Task: estimate the MN15-L result for BaRhSiO6 [P312] (remark: another spin order may be lower).
Answer: magnetic moment 2.80 μB/formula unit

Q: What does r²SCAN+rVV10 give for NiAs-type vanadium phosphide?
A: The magnetic moment is 0.00 μB/formula unit.

Q: What does r2SCAN meta-GGA give for La5N4 [No. 71]?
A: The magnetic moment is 0.00 μB/formula unit.

Task: estimate the rev-vdW-DF2 result for cesium silver antimony chloride double perovskite [No. 225].
Answer: magnetic moment 0.00 μB/formula unit

Q: What does HSEsol give for Ag4SiO4 (silver orthosilicate) [No. 86]?
A: The magnetic moment is 0.00 μB/formula unit.

Task: estimate the r²SCAN+U result for Y2NiGeO6 [No. 14].
Answer: magnetic moment 0.00 μB/formula unit

Q: What does r²SCAN+U give for TiGeO2 [No. 194]?
A: The magnetic moment is 0.00 μB/formula unit.

Task: estimate the r2SCAN meta-GGA result for Tl2Pb2Te3 [No. 166].
Answer: magnetic moment 0.00 μB/formula unit

Q: What does optB86b-vdW give for InOF (indium oxyfluoride) [No. 59]?
A: The magnetic moment is 0.00 μB/formula unit.

Task: estimate the r2SCAN meta-GGA result for NaAu3O4 [No. 223].
Answer: magnetic moment 0.00 μB/formula unit

Task: estimate the PBE+U result for Mn9Co3O16 [No. 115] (remark: another spin order may be lower).
Answer: magnetic moment 1.99 μB/formula unit

Q: What does r2SCAN meta-GGA give for Li9Mg3Ir4 [No. 221]?
A: The magnetic moment is 0.00 μB/formula unit.

Task: estimate the r2SCAN meta-GGA result for Y6B [No. 166] (remark: the magnetic order is undecided).
Answer: magnetic moment 0.00 μB/formula unit

Task: estimate the DFT (PBEsol) result for ZrFeCo4 [F-43m].
Answer: magnetic moment 7.43 μB/formula unit

Task: estimate the r2SCAN meta-GGA result for NaY(CO3)2 (sodium yttrium carbonate) [No. 26].
Answer: magnetic moment 0.00 μB/formula unit

Task: estimate the r²SCAN+U result for NaTl2PuI6 [No. 146].
Answer: magnetic moment 5.0 μB/formula unit

Q: What does r2SCAN meta-GGA give for K2B12H12 (potassium dodecahydrododecaborate) [No. 202]?
A: The magnetic moment is 0.00 μB/formula unit.

Q: What does mBEEF give for NiCu5 [No. 164]?
A: The magnetic moment is 0.39 μB/formula unit.

Task: estimate the r²SCAN+U result for AcCoF6 [No. 12].
Answer: magnetic moment 0.00 μB/formula unit

Task: estimate the HSE06 hybrid DFT result for Pr3O4Br [No. 63] (remark: 4f moments left out).
Answer: magnetic moment 0.00 μB/formula unit

Task: estimate the r2SCAN meta-GGA result for LiMnUS4 [No. 74].
Answer: magnetic moment 6.00 μB/formula unit

Q: What does DFT (PBEsol) give for Ba3CoN2O [P4/mmm] (remark: other calculations of this phase find no net moment)?
A: The magnetic moment is 1.00 μB/formula unit.

Q: What does r2SCAN meta-GGA give for Cr3GaN [No. 115]?
A: The magnetic moment is 0.00 μB/formula unit.

Task: estimate the WC result for spinel zinc thiochromite [No. 227].
Answer: magnetic moment 6.00 μB/formula unit

Task: estimate the r²SCAN+rVV10 result for AlOBr (aluminum oxybromide) [No. 14].
Answer: magnetic moment 0.00 μB/formula unit

Q: What does r2SCAN meta-GGA give for K3RhAs [P4/nmm]?
A: The magnetic moment is 0.00 μB/formula unit.

Task: estimate the r²SCAN+rVV10 result for La3AlBr3 [No. 221].
Answer: magnetic moment 0.00 μB/formula unit

Task: estimate the r²SCAN+rVV10 result for Pt2Ti2MoWS12 [No. 5] (remark: another spin order may be lower).
Answer: magnetic moment 2.54 μB/formula unit

Q: What does r²SCAN+rVV10 give for NF3 (nitrogen trifluoride) [No. 160]?
A: The magnetic moment is 0.00 μB/formula unit.

Task: estimate the vdW-DF3-opt2 result for 2H-tantalum disulfide.
Answer: magnetic moment 0.00 μB/formula unit

Q: What does HSE06 hybrid DFT give for Y2TiNiO6 [No. 14] (remark: other calculations of this phase find no net moment)?
A: The magnetic moment is 2.0 μB/formula unit.

Q: What does DFT (PBEsol) give for Lu2S [No. 164]?
A: The magnetic moment is 0.00 μB/formula unit.